Simulation summary

Task: estimate the DFT-r2SCAN result for TiVNb₁₆ (C2/m).
Answer: mean bond length between the V site and its 8 nearest neighbours 2.800 Å